First-principles data

Ca₂Ir₅SnSi₂ (P4/mbm) | r²SCAN | bare intraband plasma frequency ħω_p: 3.64 eV | minimum unscreened ħω_p over polarizations: 2.52 eV | ħω of the lowest plasmon: 18.27 eV | solar absorptivity of the opaque material: 41 % | light transmittance τ_v of a 10 nm layer: 28 % | spectral extent of optical hyperbolicity: 0.00 eV
YPdAu₂ (Pmmn) | r²SCAN | bare intraband plasma frequency ħω_p: 4.92 eV | minimum unscreened ħω_p over polarizations: 3.97 eV | ħω of the lowest plasmon: 11.01 eV | solar absorptivity of the opaque material: 44 % | light transmittance τ_v of a 10 nm layer: 31 % | spectral extent of optical hyperbolicity: 0.00 eV
Mg4Pd2CuAu (R-3m) | r²SCAN | bare intraband plasma frequency ħω_p: 7.84 eV | minimum unscreened ħω_p over polarizations: 7.78 eV | ħω of the lowest plasmon: 14.19 eV | plasmonic quality factor −ε_1/ε_2 at 633 nm: 1.7 | solar absorptivity of the opaque material: 19 % | light transmittance τ_v of a 10 nm layer: 37 %
Ca₄BiSbN (I4mm) | r2SCAN+rVV10 | bare intraband plasma frequency ħω_p: 2.48 eV | minimum unscreened ħω_p over polarizations: 2.11 eV | ħω of the lowest plasmon: 1.55 eV | width Δ(ħω) of the transparency band above the plasmon: 0.00 eV | solar absorptivity of the opaque material: 68 % | light transmittance τ_v of a 10 nm layer: 90 %
KYB12 (Fm-3m) | r²SCAN | bare intraband plasma frequency ħω_p: 1.70 eV | ħω of the lowest plasmon: 0.55 eV | interband absorption onset energy: 2.01 eV | width Δ(ħω) of the transparency band above the plasmon: 1.46 eV | solar absorptivity of the opaque material: 72 % | light transmittance τ_v of a 10 nm layer: 51 %
Sc₁₂Cu₅In (Immm) | r²SCAN | bare intraband plasma frequency ħω_p: 1.31 eV | minimum unscreened ħω_p over polarizations: 1.20 eV | ħω of the lowest plasmon: 13.02 eV | plasmonic quality factor −ε_1/ε_2 at 633 nm: 0.41 | solar absorptivity of the opaque material: 42 % | light transmittance τ_v of a 10 nm layer: 33 %
HfTiZn (P4/nmm) | r²SCAN | bare intraband plasma frequency ħω_p: 3.78 eV | minimum unscreened ħω_p over polarizations: 2.79 eV | ħω of the lowest plasmon: 16.02 eV | solar absorptivity of the opaque material: 46 % | light transmittance τ_v of a 10 nm layer: 20 % | spectral extent of optical hyperbolicity: 0.00 eV
LaInAl (P6̄m2) | r²SCAN | bare intraband plasma frequency ħω_p: 3.66 eV | minimum unscreened ħω_p over polarizations: 3.16 eV | ħω of the lowest plasmon: 12.05 eV | solar absorptivity of the opaque material: 51 % | light transmittance τ_v of a 10 nm layer: 30 % | spectral extent of optical hyperbolicity: 0.00 eV
Chevrel phase TmMo₆Se₈ | r²SCAN | bare intraband plasma frequency ħω_p: 1.27 eV | minimum unscreened ħω_p over polarizations: 0.83 eV | ħω of the lowest plasmon: 21.40 eV | solar absorptivity of the opaque material: 60 % | light transmittance τ_v of a 10 nm layer: 26 % | spectral extent of optical hyperbolicity: 0.00 eV
Ti₄Ru (R3̄m) | r²SCAN | bare intraband plasma frequency ħω_p: 3.43 eV | ħω of the lowest plasmon: 9.74 eV | solar absorptivity of the opaque material: 43 % | light transmittance τ_v of a 10 nm layer: 16 % | spectral extent of optical hyperbolicity: 0.00 eV | mean imaginary part of the interband dielectric function from 800 to 2500 nm: 32
MnFeIr6 (P4/mmm) | r²SCAN | bare intraband plasma frequency ħω_p: 5.41 eV | minimum unscreened ħω_p over polarizations: 4.99 eV | plasmonic quality factor −ε_1/ε_2 at 633 nm: 0.38 | solar absorptivity of the opaque material: 26 % | light transmittance τ_v of a 10 nm layer: 10 % | spectral extent of optical hyperbolicity: 0.00 eV
δ-TiH2 (Fm-3m) | r²SCAN | bare intraband plasma frequency ħω_p: 3.06 eV | ħω of the lowest plasmon: 12.56 eV | plasmonic quality factor −ε_1/ε_2 at 633 nm: 0.15 | solar absorptivity of the opaque material: 44 % | light transmittance τ_v of a 10 nm layer: 28 % | mean imaginary part of the interband dielectric function from 800 to 2500 nm: 33
BaAuInSn₂ (Imm2) | r²SCAN | bare intraband plasma frequency ħω_p: 4.17 eV | minimum unscreened ħω_p over polarizations: 3.39 eV | ħω of the lowest plasmon: 10.92 eV | solar absorptivity of the opaque material: 40 % | light transmittance τ_v of a 10 nm layer: 20 % | spectral extent of optical hyperbolicity: 0.00 eV
La₃Ag₂Ga (P4/mmm) | r²SCAN | bare intraband plasma frequency ħω_p: 3.63 eV | minimum unscreened ħω_p over polarizations: 3.22 eV | ħω of the lowest plasmon: 10.92 eV | plasmonic quality factor −ε_1/ε_2 at 633 nm: 0.38 | solar absorptivity of the opaque material: 39 % | light transmittance τ_v of a 10 nm layer: 31 %
Sc₅NiZn₄ (P4/mmm) | r²SCAN | bare intraband plasma frequency ħω_p: 4.43 eV | minimum unscreened ħω_p over polarizations: 4.03 eV | ħω of the lowest plasmon: 13.41 eV | solar absorptivity of the opaque material: 47 % | light transmittance τ_v of a 10 nm layer: 33 % | spectral extent of optical hyperbolicity: 0.00 eV
Sr₂ZnAl (Amm2) | r²SCAN | bare intraband plasma frequency ħω_p: 3.31 eV | minimum unscreened ħω_p over polarizations: 2.17 eV | ħω of the lowest plasmon: 9.89 eV | plasmonic quality factor −ε_1/ε_2 at 633 nm: 0.49 | solar absorptivity of the opaque material: 46 % | light transmittance τ_v of a 10 nm layer: 44 %